Calculated properties

RhCu5 (P4/mmm) by PBEsol → lowest optical phonon at the zone centre (negative if imaginary) 91.12 cm⁻¹
orthorhombic ZrGe (zirconium monogermanide) (Cmcm), (001) biaxial strain, ε = +1.5% by PBEsol → lowest optical phonon at the zone centre (negative if imaginary) 95.22 cm⁻¹